Rh₂VIn (P4/mmm) was studied in r2SCAN meta-GGA, where its single-crystal elastic constant C11 equals 324 GPa, its single-crystal elastic constant C12 equals 91.1 GPa, its single-crystal elastic constant C13 equals 163 GPa, its single-crystal elastic constant C33 equals 264 GPa, its single-crystal elastic constant C44 equals 93.3 GPa and its single-crystal elastic constant C66 equals 64.6 GPa.
Within r2SCAN meta-GGA, PuOF (P4/nmm) is found to have an effective mass of conduction electrons within the a–b plane of 5.4 m0.